Simulation summary

HSE predicts that CdZnSSe in P3m1 (under biaxial strain of -2.4% in the (0001) plane, other dimensions fixed) has a wavenumber of the lowest-lying optical phonon at the Brillouin zone centre (negative if imaginary) of 25.25 cm^-1. r²SCAN gives TiZrMo4 in F-43m a wavenumber of the lowest-lying optical phonon at the Brillouin zone centre (negative if imaginary) of 175.9 cm^-1. GGA-PBEsol gives HfTiSi in I4/mmm a wavenumber of the lowest-lying optical phonon at the Brillouin zone centre (negative if imaginary) of 106.1 cm^-1. r²SCAN gives MoSi2-type Au2Al (+0.8% uniaxial deformation along [110]) a wavenumber of the lowest-lying optical phonon at the Brillouin zone centre (negative if imaginary) of 83.99 cm^-1. SevenNet-l3i5 (machine-learned potential) gives Ba4PbO5 in I4 a wavenumber of the lowest-lying optical phonon at the Brillouin zone centre (negative if imaginary) of -85.84 cm^-1. SevenNet-0+D3(BJ) (machine-learned potential) predicts that OsRuFe2P8 in C2/m has a wavenumber of the lowest-lying optical phonon at the Brillouin zone centre (negative if imaginary) of -152.0 cm^-1. GGA-PBEsol predicts that RbNa2TeF in P4/mmm has a wavenumber of the lowest-lying optical phonon at the Brillouin zone centre (negative if imaginary) of -33.99 cm^-1. r²SCAN predicts that wurtzite ZnO in P63mc (under biaxial strain of -3% in the (10-10) plane, other dimensions fixed) has a wavenumber of the lowest-lying optical phonon at the Brillouin zone centre (negative if imaginary) of 80.07 cm^-1. r²SCAN gives beta-Mg2V2O7 ((010) biaxial strain, ε = -1%) a wavenumber of the lowest-lying optical phonon at the Brillouin zone centre (negative if imaginary) of 71.00 cm^-1, a one-third of the trace of the high-frequency dielectric tensor of 3.785 and an orientationally averaged refractive index in the long-wavelength limit of 1.946. PET-OMAD-S (machine-learned potential) predicts that InB3N3As in R3m has a wavenumber of the lowest-lying optical phonon at the Brillouin zone centre (negative if imaginary) of 67.28 cm^-1. GGA-PBEsol predicts that CaPdAlSi2 in I-4m2 has a wavenumber of the lowest-lying optical phonon at the Brillouin zone centre (negative if imaginary) of 97.37 cm^-1. PET-OMat-S (machine-learned potential) gives VPtGe in P21/m (+3% biaxial strain in the (100) plane) a wavenumber of the lowest-lying optical phonon at the Brillouin zone centre (negative if imaginary) of 82.49 cm^-1. GGA-PBEsol gives WHfTaC3 in Imm2 a wavenumber of the lowest-lying optical phonon at the Brillouin zone centre (negative if imaginary) of 92.96 cm^-1. MACE-MPA-0 (machine-learned potential) gives MgW4AlC2 in P-6m2 a wavenumber of the lowest-lying optical phonon at the Brillouin zone centre (negative if imaginary) of 45.38 cm^-1. GGA-PBEsol gives Ta10MoW in C2/m (-1.5% biaxial strain in the (001) plane) a wavenumber of the lowest-lying optical phonon at the Brillouin zone centre (negative if imaginary) of 78.12 cm^-1. r²SCAN predicts that ThNBr in P4/nmm (under biaxial strain of -1.5% in the (001) plane, other dimensions fixed) has a wavenumber of the lowest-lying optical phonon at the Brillouin zone centre (negative if imaginary) of 78.45 cm^-1. GGA-PBEsol gives SrMg2PAs in P3m1 a wavenumber of the lowest-lying optical phonon at the Brillouin zone centre (negative if imaginary) of 115.2 cm^-1, a one-third of the trace of the high-frequency dielectric tensor of 8.447, a mean phonon thermal conductivity κ_ph at a temperature of 300 K of 6.027 W m-1 K-1, a phonon thermal conductivity perpendicular to the c-axis at 300 K of 6.445 W m-1 K-1, a lattice thermal conductivity κ_L along c at 300 K of 5.191 W m-1 K-1 and an average κ_L at 300 K (isotopically pure) of 6.091 W m-1 K-1. GGA-PBEsol gives CdGa2S4 in P-42m a wavenumber of the lowest-lying optical phonon at the Brillouin zone centre (negative if imaginary) of 70.54 cm^-1, a one-third of the trace of the high-frequency dielectric tensor of 6.114, an orientationally averaged refractive index in the long-wavelength limit of 2.473 and a birefringence (n_e − n_o) of -0.045. In experiments on CdGa2S4 (I-4), the electronic permittivity is 6.2 (along c, 300 K) and the refractive index is 2.3 (single crystal, at 500 nm, in the basal plane). r²SCAN predicts that RbNa2H3 in Immm (-0.75% uniaxial strain along [001]) has a wavenumber of the lowest-lying optical phonon at the Brillouin zone centre (negative if imaginary) of 76.47 cm^-1. GGA-PBEsol gives In3AlP3Sb in Pmm2 (+3% biaxial strain in the (100) plane) a wavenumber of the lowest-lying optical phonon at the Brillouin zone centre (negative if imaginary) of 60.28 cm^-1. HSE gives B2 CoSi (shear strain of +4.5% between the [001] and [110] directions) a wavenumber of the lowest-lying optical phonon at the Brillouin zone centre (negative if imaginary) of 227.2 cm^-1. GGA-PBEsol predicts that Ir3Ga2Al in P4/mmm ((001) biaxial strain, ε = -0.75%) has a wavenumber of the lowest-lying optical phonon at the Brillouin zone centre (negative if imaginary) of 70.39 cm^-1. N12 gives TaNb3As2P2 in Cm ((001) biaxial strain, ε = -3.6%) a wavenumber of the lowest-lying optical phonon at the Brillouin zone centre (negative if imaginary) of 147.1 cm^-1. PET-OMat-S (machine-learned potential) predicts that RhPt2Sn in P4/mmm has a wavenumber of the lowest-lying optical phonon at the Brillouin zone centre (negative if imaginary) of 86.27 cm^-1.